Computed values

With r2SCAN + SOC, we obtain for rhombohedral Ag₃TeI (R3) a valence spin splitting of 240 meV, a conduction spin splitting of 47 meV and a conduction spin splitting coefficient α of 0.67 eV Å.